Calculated properties

1. Ag2CrH2F8 [C2/m, No. 12]: r2SCAN+U mean Bader charge (Ag) 1.04 e, mean Bader charge (Cr) 2.15 e, mean Bader charge (H) 0.76 e, mean Bader charge (F) -0.72 e
2. Ti2Ru5GaB2 [P4/mbm]: r²SCAN mean Bader charge (Ti) 1.54 e, mean Bader charge (Ru) -0.57 e, mean Bader charge (Ga) 0.32 e, mean Bader charge (B) -0.27 e
3. Mg6MnS8 [Fm-3m, No. 225]: r²SCAN mean Bader charge (Mg) 1.71 e, mean Bader charge (Mn) 1.39 e, mean Bader charge (S) -1.45 e
4. Zr5CuAl2 [Pbam, No. 55]: r²SCAN mean Bader charge (Zr) 0.74 e, mean Bader charge (Cu) -1.20 e, mean Bader charge (Al) -1.24 e
5. Rb3LuP2 [Ibam, No. 72]: r2SCAN+rVV10 mean Bader charge (Rb) 0.73 e, mean Bader charge (Lu) 1.69 e, mean Bader charge (P) -1.94 e
6. Mg3Rh4Sb [R-3m]: r²SCAN mean Bader charge (Mg) 1.60 e, mean Bader charge (Rh) -1.30 e, mean Bader charge (Sb) 0.42 e
7. CaPtGe2 [Immm, No. 71]: r²SCAN mean Bader charge (Ca) 1.41 e, mean Bader charge (Pt) -1.28 e, mean Bader charge (Ge) -0.07 e
8. Co5Pt [Cmmm, No. 65]: r²SCAN mean Bader charge (Co) 0.19 e, mean Bader charge (Pt) -0.94 e
9. Zr4Ti3Co2 [C2/m]: r²SCAN mean Bader charge (Zr) 0.48 e, mean Bader charge (Ti) 0.70 e, mean Bader charge (Co) -2.02 e
10. MgGaAlS4 [Imma, No. 74]: r²SCAN mean Bader charge (Mg) 1.70 e, mean Bader charge (Ga) 1.36 e, mean Bader charge (Al) 2.36 e, mean Bader charge (S) -1.36 e
11. La2YbNiPt2Pb3 [Amm2, No. 38]: r²SCAN mean Bader charge (La) 1.50 e, mean Bader charge (Yb) 1.45 e, mean Bader charge (Ni) -0.47 e, mean Bader charge (Pt) -1.51 e, mean Bader charge (Pb) -0.32 e
12. Mg3ZrNi8 [R3m, No. 160]: r²SCAN mean Bader charge (Mg) 1.58 e, mean Bader charge (Zr) 1.49 e, mean Bader charge (Ni) -0.78 e
13. Tl2CrPu3O12 [C2/m, No. 12]: r2SCAN+U mean Bader charge (Tl) 0.87 e, mean Bader charge (Cr) 1.97 e, mean Bader charge (Pu) 2.70 e, mean Bader charge (O) -0.98 e
14. Ba5RhPd [C2/c, No. 15]: r²SCAN mean Bader charge (Ba) 0.73 e, mean Bader charge (Rh) -1.88 e, mean Bader charge (Pd) -1.78 e
15. Cs3RbK2Cl6 [C2/m, No. 12]: r2SCAN+rVV10 mean Bader charge (Cs) 0.85 e, mean Bader charge (Rb) 0.85 e, mean Bader charge (K) 0.86 e, mean Bader charge (Cl) -0.85 e
16. Pd6Pt2Sn [C2/m, No. 12]: r²SCAN mean Bader charge (Pd) -0.06 e, mean Bader charge (Pt) -0.35 e, mean Bader charge (Sn) 1.07 e
17. FePS [P2/m, No. 10]: r²SCAN mean Bader charge (Fe) 0.63 e, mean Bader charge (P) -0.20 e, mean Bader charge (S) -0.43 e
18. Ti6CrSn2 [P-62m, No. 189]: r²SCAN mean Bader charge (Ti) 0.88 e, mean Bader charge (Cr) -2.03 e, mean Bader charge (Sn) -1.64 e
19. Sr3AcSb2N [Immm, No. 71]: r2SCAN+rVV10 mean Bader charge (Sr) 1.41 e, mean Bader charge (Ac) 1.73 e, mean Bader charge (Sb) -2.00 e, mean Bader charge (N) -1.97 e
20. Ba2Zr6PCl17 [I4/m]: r2SCAN+rVV10 mean Bader charge (Ba) 1.65 e, mean Bader charge (Zr) 1.93 e, mean Bader charge (P) -2.43 e, mean Bader charge (Cl) -0.73 e
21. Cs2Be2AsP [Cm, No. 8]: r2SCAN+rVV10 mean Bader charge (Cs) 0.74 e, mean Bader charge (Be) 1.58 e, mean Bader charge (As) -2.26 e, mean Bader charge (P) -2.37 e
22. CsLi2Cl2F [Cmcm, No. 63]: r2SCAN+rVV10 mean Bader charge (Cs) 0.87 e, mean Bader charge (Li) 0.90 e, mean Bader charge (Cl) -0.87 e, mean Bader charge (F) -0.92 e
23. Cs2MnP2O7 [Pnma, No. 62]: r2SCAN+U mean Bader charge (Cs) 0.90 e, mean Bader charge (Mn) 1.59 e, mean Bader charge (P) 3.85 e, mean Bader charge (O) -1.59 e
24. K3NaV2O7 [C2/m, No. 12]: r²SCAN mean Bader charge (K) 0.86 e, mean Bader charge (Na) 0.89 e, mean Bader charge (V) 2.21 e, mean Bader charge (O) -1.13 e
25. TaVW2 [F-43m]: r²SCAN mean Bader charge (Ta) 0.50 e, mean Bader charge (V) 0.71 e, mean Bader charge (W) -0.60 e
26. Sc2CuSb [Amm2, No. 38]: r²SCAN mean Bader charge (Sc) 1.50 e, mean Bader charge (Cu) -1.35 e, mean Bader charge (Sb) -1.65 e
27. Ca6Rh2Sn [Immm]: r²SCAN mean Bader charge (Ca) 1.20 e, mean Bader charge (Rh) -2.17 e, mean Bader charge (Sn) -2.38 e
28. Hf3Pd4Sb4 [Pm, No. 6]: r²SCAN mean Bader charge (Hf) 1.61 e, mean Bader charge (Pd) -0.68 e, mean Bader charge (Sb) -0.53 e
29. Fe3Sn7 [Im-3m]: r²SCAN mean Bader charge (Fe) -0.08 e, mean Bader charge (Sn) 0.04 e
30. Ag2ScSn3Te6 [C2/m, No. 12]: r2SCAN+rVV10 mean Bader charge (Ag) 0.24 e, mean Bader charge (Sc) 1.66 e, mean Bader charge (Sn) 0.73 e, mean Bader charge (Te) -0.72 e
31. Li2Mo3S4 [P1, No. 1]: r²SCAN mean Bader charge (Li) 0.89 e, mean Bader charge (Mo) 0.94 e, mean Bader charge (S) -1.16 e
32. Rb2NaAuF6 [I4/m, No. 87]: r²SCAN mean Bader charge (Rb) 0.91 e, mean Bader charge (Na) 0.90 e, mean Bader charge (Au) 1.55 e, mean Bader charge (F) -0.71 e